AgMn2InTe4 (I-42m) was studied in HSE06, where its lowest Γ-point phonon frequency excluding acoustic modes (imaginary reported as negative) equals 39.46 1/cm. Within GGA-PBEsol, BaPt4Mg (F-43m) is found to have a lowest Γ-point phonon frequency excluding acoustic modes (imaginary reported as negative) of 67.49 1/cm. Within SevenNet-0 (machine-learned potential), Sr2PdGa3 (P-6m2) is found to have a lowest Γ-point phonon frequency excluding acoustic modes (imaginary reported as negative) of 23.81 1/cm. Within HSE06, chalcopyrite CdGeP2 (I-42d) (-3% biaxial strain in the (110) plane, other dimensions held) is found to have a lowest Γ-point phonon frequency excluding acoustic modes (imaginary reported as negative) of 59.68 1/cm. Within r²SCAN, In5NAs3Sb (R3m) (external pressure of 2 GPa) is found to have a lowest Γ-point phonon frequency excluding acoustic modes (imaginary reported as negative) of 26.35 1/cm. La2ZrScGe2 (Immm) (external pressure of 8 GPa) was studied in r²SCAN, where its lowest Γ-point phonon frequency excluding acoustic modes (imaginary reported as negative) equals 68.60 1/cm. K2SCl4 (I4/mmm) was studied in WC, where its lowest Γ-point phonon frequency excluding acoustic modes (imaginary reported as negative) equals 50.41 1/cm. Within PET-MAD-S 1.6 (machine-learned potential), BaPb3S4 (Cmmm) is found to have a lowest Γ-point phonon frequency excluding acoustic modes (imaginary reported as negative) of -76.09 1/cm. Within AM05, Mg2In3 (R-3m) is found to have a lowest Γ-point phonon frequency excluding acoustic modes (imaginary reported as negative) of 42.20 1/cm. ordered YSc0.5In0.5N2 (Cmmm) (external pressure of 4 GPa) was studied in r²SCAN, where its lowest Γ-point phonon frequency excluding acoustic modes (imaginary reported as negative) equals 98.90 1/cm. Ba3PtO4 (I4/mmm) was studied in LDA, where its lowest Γ-point phonon frequency excluding acoustic modes (imaginary reported as negative) equals 22.74 1/cm. Within PET-MAD-S 1.6 (machine-learned potential), WPdPt (Cmcm) ((100)-plane biaxial strain: +3.6%, cell clamped out of plane) is found to have a lowest Γ-point phonon frequency excluding acoustic modes (imaginary reported as negative) of 61.74 1/cm. Within MACE-MPA-0 (machine-learned potential), Hf3TaCN3 (P4/mmm) is found to have a lowest Γ-point phonon frequency excluding acoustic modes (imaginary reported as negative) of 87.43 1/cm. Within GGA-PBEsol, Cu2ZnCl4 (P-42m) (using the Cu2ZnBr4 cell parameters) is found to have a lowest Γ-point phonon frequency excluding acoustic modes (imaginary reported as negative) of 46.01 1/cm. YAlN2 (P2/m) was studied in PET-MAD-S 1.6 (machine-learned potential), where its lowest Γ-point phonon frequency excluding acoustic modes (imaginary reported as negative) equals -298.1 1/cm. Within GGA-PBEsol, NbMo4Pt2Ru (P-4m2) is found to have a lowest Γ-point phonon frequency excluding acoustic modes (imaginary reported as negative) of 52.18 1/cm. TiNi5Cu2 (I4/mmm) was studied in EAM (force field), where its lowest Γ-point phonon frequency excluding acoustic modes (imaginary reported as negative) equals 141.4 1/cm. Within GGA-PBEsol, BaCaBeSb2 (Cmc21) ((100)-plane biaxial strain: +1.6%, cell clamped out of plane) is found to have a lowest Γ-point phonon frequency excluding acoustic modes (imaginary reported as negative) of 52.92 1/cm. Cs3AuBr2 (I4/mmm) (using the Cs3AuI2 cell parameters) was studied in PET-MAD-S 1.6+D3(BJ) (machine-learned potential), where its lowest Γ-point phonon frequency excluding acoustic modes (imaginary reported as negative) equals 20.83 1/cm. Within r²SCAN+D3(BJ), YBiO2I2 (P4mm) (+3% biaxial strain in the (001) plane, other dimensions held) is found to have a lowest Γ-point phonon frequency excluding acoustic modes (imaginary reported as negative) of 18.09 1/cm. Within GGA-PBEsol, BeZn4SeTe4 (Imm2) ((100)-plane biaxial strain: +1.5%, cell clamped out of plane) is found to have a lowest Γ-point phonon frequency excluding acoustic modes (imaginary reported as negative) of 44.48 1/cm. LiSr2AgO4 (P4/mmm) (ε_[001] = -3%, uniaxial) was studied in HSEsol, where its lowest Γ-point phonon frequency excluding acoustic modes (imaginary reported as negative) equals 115.3 1/cm. RbKAuAs (P21/m) was studied in MACE-MPA-0 (machine-learned potential), where its lowest Γ-point phonon frequency excluding acoustic modes (imaginary reported as negative) equals 35.80 1/cm. In2PdNi (P4/mmm) (+4.5% shear, axes [001] and [100]) was studied in GGA-PBEsol, where its lowest Γ-point phonon frequency excluding acoustic modes (imaginary reported as negative) equals 44.59 1/cm. Within r²SCAN, MgIn2SnAs4 (I-42m) (+1.5% biaxial strain in the (001) plane, other dimensions held) is found to have a lowest Γ-point phonon frequency excluding acoustic modes (imaginary reported as negative) of 63.96 1/cm. Within PET-OMAD-S (machine-learned potential), ordered Ge0.4Sn0.6 (R3m) (+3% (0001) biaxial strain) is found to have a lowest Γ-point phonon frequency excluding acoustic modes (imaginary reported as negative) of 26.78 1/cm. Within PET-OMAD-S (machine-learned potential), CoPTe (P213) is found to have a lowest Γ-point phonon frequency excluding acoustic modes (imaginary reported as negative) of 115.8 1/cm. Within HSE06, CuTa2Sb3 (P-4m2) (using the CuZr2Sb3 cell parameters) is found to have a lowest Γ-point phonon frequency excluding acoustic modes (imaginary reported as negative) of 77.13 1/cm. Within HSE06, CoNi2CuAl4 (Pmmm) is found to have a lowest Γ-point phonon frequency excluding acoustic modes (imaginary reported as negative) of 110.3 1/cm. PbSi4O9 (C2) was studied in r²SCAN, where its lowest Γ-point phonon frequency excluding acoustic modes (imaginary reported as negative) equals 56.50 1/cm, its mean clamped-ion dielectric constant equals 3.295 and its directionally averaged long-wavelength refractive index equals 1.815. Within r²SCAN, hexagonal potassium antimonide is found to have a lowest Γ-point phonon frequency excluding acoustic modes (imaginary reported as negative) of 39.36 1/cm. Lu2HfO5 (C2/c) (using the Lu2TiO5 cell parameters) was studied in GGA-PBEsol, where its lowest Γ-point phonon frequency excluding acoustic modes (imaginary reported as negative) equals 58.01 1/cm.